Simulation summary

chalcopyrite CuAlS2, native Cu interstitial by r²SCAN with HSE06 band edges (remark: further charges may be stable) => luminescence band width at room temperature for capture of a hole by the defect with charge -1 0.41 eV
4H-SiC, Ca dopant on a Si site, Wyckoff site 2a, x = 0, y = 0, z = 0 by r²SCAN with HSE06 band edges => luminescence band width at room temperature for capture of a hole by the defect with charge -2 0.35 eV
BaSc2Si3O10 (P21/m), La on Ba's site by r²SCAN with HSE06 band edges => luminescence band width at room temperature for capture of a hole by the defect with charge 0 0.67 eV
ZnInGaO4 (R3m), Na on Zn's site by HSE06 hybrid DFT (remark: further charges may be stable) => luminescence band width at room temperature for capture of an electron by the defect with charge 0 0.62 eV
BaBiSbO6 (P-31c), N dopant on an O site by r²SCAN with HSE06 band edges => luminescence band width at room temperature for capture of a hole by the defect with charge -1 0.49 eV
post-aragonite BaCO3, native O interstitial by r²SCAN with HSE06 band edges (remark: further charges may be stable) => luminescence band width at room temperature for capture of an electron by the defect with charge -1 1.00 eV
YSi3N5 (P212121), Zr dopant on an Y site by r²SCAN with HSE06 band edges => luminescence band width at room temperature for capture of a hole by the defect with charge 0 0.53 eV
HfTiO4 (P-1), O vacancy defect, crystallographic site 2i, (x, y, z) = (0.29, 0.04, 0.38) by DD-RSH-CAM (remark: further charges may be stable) => luminescence band width at room temperature for capture of a hole by the defect with charge +1 0.77 eV
ZnAlSbTe (R3m), Te vacancy defect by r²SCAN+rVV10 with HSE06 band edges (remark: further charges may be stable) => luminescence band width at room temperature for capture of a hole by the defect with charge -2 0.25 eV
Mg2CdSeS2 (Cmc21), Ni dopant on a Mg site by r²SCAN+rVV10 with HSE06 band edges => luminescence band width at room temperature for capture of an electron by the defect with charge +1 0.36 eV
CsAs2Se3 (Pnma), Se vacancy defect, 8d: 0.12, 0.51, 0.34 by r²SCAN+rVV10 with HSE06 band edges (remark: further charges may be stable) => luminescence band width at room temperature for capture of an electron by the defect with charge +1 0.46 eV
M-LiTa3O8, Cl dopant on an O site, 8f site at (0.15, 0.05, 0.06) by r²SCAN with HSE06 band edges => luminescence band width at room temperature for capture of a hole by the defect with charge 0 0.60 eV
BaSi7N10 (Pc), S dopant on a N site, Wyckoff site 2a, x = 0.22, y = 0.16, z = 0.34 by r²SCAN with HSE06 band edges (remark: further charges may be stable) => luminescence band width at room temperature for capture of a hole by the defect with charge 0 0.78 eV
Cu3PSe2S2 (Pmn21), interstitial H by r²SCAN with HSE06 band edges => luminescence band width at room temperature for capture of a hole by the defect with charge 0 0.31 eV
orthorhombic ZnSiN2, Cr dopant on a Zn site by HSE06 hybrid DFT => luminescence band width at room temperature for capture of an electron by the defect with charge +1 0.62 eV
Al4CO4 (Cmc21), C vacancy defect by r²SCAN with HSE06 band edges (remark: further charges may be stable) => luminescence band width at room temperature for capture of an electron by the defect with charge +2 0.69 eV
γ-TeO2, interstitial Li by r²SCAN with HSE06 band edges (remark: further charges may be stable) => luminescence band width at room temperature for capture of a hole by the defect with charge 0 0.77 eV
Ca2BiVO6 (Cmc21), O vacancy, site 8b at 0.15 0.5 0.75 by r²SCAN with HSE06 band edges (remark: further charges may be stable) => luminescence band width at room temperature for capture of a hole by the defect with charge 0 0.55 eV
Sc2W3O12 (Pbcn), interstitial O by r²SCAN with HSE06 band edges (remark: further charges may be stable) => luminescence band width at room temperature for capture of a hole by the defect with charge -2 0.68 eV
SrZr(PO4)2 (P-1), Sr vacancy by r²SCAN with HSE06 band edges => luminescence band width at room temperature for capture of an electron by the defect with charge -1 0.88 eV
chalcopyrite CdSiAs2, native Si interstitial by r²SCAN with HSE06 band edges => luminescence band width at room temperature for capture of a hole by the defect with charge 0 0.25 eV
Y4Ga2O9 (P21/c), Y antisite on the Ga site, Wyckoff position 4e at (0.09, 0.67, 0.39) by r²SCAN with HSE06 band edges => luminescence band width at room temperature for capture of a hole by the defect with charge -2 0.74 eV
Na3DyCl6 (P21/c), native Na interstitial by r²SCAN+rVV10 with HSE06 band edges (remark: further charges may be stable) => luminescence band width at room temperature for capture of a hole by the defect with charge 0 0.57 eV
Ga4SnS7 (Pc), Ga vacancy defect, Wyckoff site 2a, x = 0.5, y = 0.07, z = 0.0 by r²SCAN with HSE06 band edges (remark: further charges may be stable) => luminescence band width at room temperature for capture of an electron by the defect with charge -2 0.42 eV
ZrSe3 (P21/m), As on Se's site, site 2e at 0.61 0.25 0.83 by r²SCAN+rVV10 with HSE06 band edges => luminescence band width at room temperature for capture of an electron by the defect with charge 0 0.26 eV
HgBeTe2 (I-42d), native Te interstitial by r²SCAN+rVV10 with HSE06 band edges => luminescence band width at room temperature for capture of an electron by the defect with charge +1 0.27 eV
Zr3GeO8 (I-42m), Sb dopant on a Ge site by r²SCAN with HSE06 band edges => luminescence band width at room temperature for capture of a hole by the defect with charge -1 0.68 eV
C14H14Cl2N4Zn (P21), Cl vacancy defect, Wyckoff site 2a, x = 0.08, y = 0.18, z = 0.37 by r²SCAN+rVV10 with HSE06 band edges => luminescence band width at room temperature for capture of a hole by the defect with charge 0 0.67 eV
Ge(SeO3)2 (Pa-3), N dopant on an O site by r²SCAN with HSE06 band edges => luminescence band width at room temperature for capture of a hole by the defect with charge -1 0.64 eV
antifluorite K2PtCl6 (Fm-3m), interstitial Li by r²SCAN+rVV10 with HSE06 band edges (remark: further charges may be stable) => luminescence band width at room temperature for capture of a hole by the defect with charge 0 0.53 eV
Zn3BeSe4 (P-43m), Be vacancy defect by r²SCAN with HSE06 band edges => luminescence band width at room temperature for capture of an electron by the defect with charge -1 0.35 eV
ZnTi(BO3)2 (P21/c), Ti antisite on the Zn site by r²SCAN with HSE06 band edges (remark: further charges may be stable) => luminescence band width at room temperature for capture of a hole by the defect with charge +1 0.68 eV